[MACE-MPA-0 (machine-learned potential)] Y4O4TeSe in Cmmm, orthorhombic: volume of the conventional unit cell = 372.1 Å³, number of formula units Z = 2
[DFT-r2SCAN] Ta6ON5 in I4/mmm, tetragonal: cell volume V = 302.3 Å³, number of formula units Z = 2, volume per atom = 12.60 Å³
[MACE-MPA-0 (machine-learned potential)] Ta6CN2 in P312, trigonal: unit cell volume (Z = 1) = 123.5 Å³
[DFT-r2SCAN] SiZr3O8 in Pmmm, orthorhombic: unit cell volume = 123.0 Å³, number of atoms in the cell = 12
[DFT-r2SCAN] Ca4Ni in Pm-3m, cubic: unit-cell volume = 173.6 Å³, number of atoms in the cell = 5, volume per atom = 34.72 Å³
[r²SCAN+rVV10] Li9Al4 in C2/m: unit cell volume (Z = 2) = 433.2 Å³
[DFT-r2SCAN] ScNiIr5SnB in Imm2, orthorhombic: volume of the conventional unit cell = 254.2 Å³, number of atoms in the cell = 18
[DFT (LDA)] GaAlN2 in P-6m2, hexagonal: cell volume V (4 atoms) = 40.66 Å³